Calculated properties

1T-tantalum carbosulfide, V_{Ta}^×, Ta-rich limit / r2SCAN+rVV10 / ΔEf: 5.47 eV
Zn3Ga2Se6 (R3), V_{Zn}^×, 44-atom supercell, referenced to the pure elements / r²SCAN / ΔEf: 2.98 eV
Fe3Ni4Ga (I4/mmm), neutral Fe vacancy, Fe-rich / r²SCAN / ΔEf: 1.37 eV
GeSb2Se4 (R3m), Sb_{i}^×, 28-atom supercell, referenced to the pure elements / r2SCAN+rVV10 (remark: doubtful: it includes the strain energy of another functional's geometry) / ΔEf: 2.71 eV